Q: What does r2SCAN meta-GGA give for Zn$_{2}$LaGeC in Cmcm ((001) in-plane biaxial strain of +1.6%, no out-of-plane cell relaxation)?
A: The mean nearest-neighbour (NN) spacing is 2.261 Å, the minimum first-shell coordination distance d$_{min}$ of C is 1.976 Å and the longest C–neighbour distance in the first coordination sphere is 1.976 Å.

Q: What does DFT (PBEsol) give for a Cd atom occupying an Ag lattice site (site 1 of 3) in CuAg$_{6}$ in I4/mmm (1 in every 30 substituted)?
A: The density of states N(E) averaged over approximately E$_{F}$ ± 0.4 eV is 0.268 states/eV per atom.

Q: What does r2SCAN+SOC give for positive charge carriers (holes) in GaCuTeSe in I2$_{1}$2$_{1}$2$_{1}$ (remark: The undoped crystal's own electrons and holes change the coefficient by 10 μV/K or more up to 10¹⁸ per cm³ at 600 K and up to 10¹⁹ at 900 K, and the second set's often at heavier doping and lower temperature too. Those values, of which some even have their sign reversed, hang on the gap, and on giving electrons and holes the same relaxation time. r2SCAN usually makes a gap too narrow. HSE06 gives these bands a gap of 1.09 eV)?
A: The maximum power factor divided by relaxation time at 300 K with a Seebeck coefficient magnitude of at least 100 μV/K is 5.9 ×10¹⁰ W/(m K² s) and the maximum power factor divided by relaxation time at 600 K with a Seebeck coefficient magnitude of at least 100 μV/K is 27 ×10¹⁰ W/(m K² s).

Task: estimate the r2SCAN meta-GGA result for RuMgLaSrO6 in Pc, no. 7.
Answer: Néel temperature 33 K, T$_{ord}$ (mean field) 64 K, paramagnetic Curie temperature θ$_{p}$ -157 K, magnon band width 15 meV and maximum spin-wave velocity 9.5 km s⁻¹

Q: What does r2SCAN meta-GGA give for double perovskite RuLa$_{2}$LiO$_{6}$?
A: The avg. Bader vol. (Li) is 2.9 Å3, the avg. Bader vol. (La) is 17.6 Å3, the avg. Bader vol. (Ru) is 9.5 Å3 and the avg. Bader vol. (O) is 12.5 Å3.

Task: estimate the PET-OMAD-S (machine-learned potential) result for In$_{2}$Ga$_{4}$AsP$_{3}$Bi$_{2}$ in C2.
Answer: G$_{Hill}$ 22.64 GPa, VRH-averaged elastic modulus E 59.89 GPa, highest Γ-point phonon frequency of the simulation cell 326.3 cm-1, polycrystalline Poisson's ratio ν (Hill average) 0.323, polycrystalline P-wave velocity 3.827 km s⁻¹ and v$_{t}$ (polycrystal) 1.957 km s⁻¹

Q: What does r2SCAN meta-GGA give for Co$_{2}$TiHf$_{2}$Si$_{3}$ in Cmcm?
A: The mean Bader charge on hafnium atoms is 1.52 e, the mean Bader charge on titanium atoms is 1.29 e, the mean Bader charge on cobalt atoms is -0.85 e and the mean Bader charge on silicon atoms is -0.88 e.

Q: What does Boltzmann equation in r2SCAN give for MgNb2O4 in Pnnm (temperature: 300)?
A: The mean κ$_{lat}$ at T = 300 K obtained by solving the phonon Boltzmann equation with r2SCAN force constants is 29.66 W/(m K), the lattice thermal conductivity along the least conductive direction at 300 K (BTE, r2SCAN) is 10.26 W/(m K), the ratio of κ$_{L}$ in the most conductive direction to that in the least conductive at 300 K (Boltzmann transport, r²SCAN) is 4.43, the average phonon linewidth-to-frequency ratio at 300 K from the Boltzmann transport equation with r2SCAN is 0.59 % and the wave-like tunneling fraction of the lattice thermal conductivity at 300 K from the Boltzmann transport equation with r2SCAN is 0.79 %.

Task: estimate the DFT (PBEsol) result for barium monoxide (BaO) in P6$_{3}$/mmc.
Answer: softest optical mode frequency at q = 0 (negative if unstable) 78.20 cm-1

Q: What does r2SCAN meta-GGA give for BaPd2GeAs in I4/mmm?
A: The N(E$_{F}$) is 0.38 per eV per atom.

Q: What does r2SCAN+rVV10 give for AsS$_{2}$ in C2/m?
A: The conduction-band effective mass along b is 0.28 m_e, the electron effective mass along a direction 9° from [100] is 0.50 m_e and the electron effective mass m$_{e}$* at 9° from the (001) normal is 2.6 m_e.

Q: What does r2SCAN meta-GGA give for SnIn$_{2}$La$_{3}$ in P-3m1?
A: The N(E$_{F}$) is 0.45 per eV per atom.

Task: estimate the r2SCAN shifted to the HSE06 gap result for MnLaSbO in P4/nmm.
Answer: n(0) 3.07, high-frequency dielectric constant ε$_{∞}$ 9.41, index of refraction n for 589 nm light 3.61, long-wavelength birefringence 0.189, double refraction for 589 nm light 0.036 and photon energy hν at the 1 per micron onset of direct absorption 1.46 eV

Q: What does r2SCAN+rVV10 give for CeSeCl in P2$_{1}$/c?
A: The energy above the hull (EAH) is 50 meV atom⁻¹, the cohesive energy of the solid is 5.21 eV per atom and the ρ$_{calc}$ is 4.77 g cm⁻³.

Task: estimate the r2SCAN meta-GGA result for Y$_{5}$Te in Cm.
Answer: magnetic moment per atom 0.0 μ_B/atom

Q: What does r2SCAN meta-GGA give for gadolinium fluoride sulfate (Gd(SO$_{4}$)F) in Pnma?
A: The Gd 5d orbital occupancy per atom is 1.1, the centre of gravity of the occupied Gd 5d states with respect to the top of the valence band is -3.61 eV, the Gd 4f orbital occupancy per atom is 7.1, the centre of gravity of the occupied Gd 4f states with respect to the top of the valence band is -2.04 eV, the S 3p orbital occupancy per atom is 1.2 and the centre of gravity of the occupied S 3p states with respect to the top of the valence band is -6.04 eV.

Q: What does DFT (PBEsol) give for WMgSe$_{4}$ in P2/c?
A: The Debye temperature from elastic constants is 200.0 K.

Q: What does vdW-DF-cx give for Na2H6PtO6 in P-3?
A: The ΔE$_{f}$ is -1.2 eV per atom.

Q: What does r2SCAN meta-GGA give for AlZnNb in Amm2?
A: The mean Bader charge on niobium atoms is 0.49 e, the mean Bader charge on zinc atoms is -0.93 e and the mean Bader charge on aluminum atoms is 0.51 e.

Task: estimate the r2SCAN meta-GGA result for MgCsP in P4/nmm.
Answer: average volume per atom 29 Å³/atom

Task: estimate the r2SCAN+U+rVV10 result for TlMo2O2Cl7 in Pmmn.
Answer: energy above the hull (EAH) 34 meV atom⁻¹, ρ$_{calc}$ 3.89 g cm⁻³ and ΔH$_{f}$ (incl. SOC) -1.242 eV per atom

Task: estimate the r2SCAN meta-GGA result for Rh$_{3}$Pu$_{2}$As in R-3m.
Answer: ΔE$_{f}$ -0.8 eV per atom

Q: What does HSE06 hybrid DFT give for GeNb$_{2}$GaSb$_{2}$ in P-4m2?
A: The bulk modulus K is 139 GPa.

Q: What does r2SCAN meta-GGA give for ScCoH3 in Cmcm?
A: The conduction-band effective mass along b is 0.54 m_e, the conduction-band effective mass along a is 0.62 m_e and the effective mass of electrons along the crystallographic c axis is 1.2 m_e.